{"compound": "CrHf3N5", "space_group": "Cmcm, orthorhombic", "method": "r²SCAN", "ΔEf [eV atom⁻¹]": -1.64}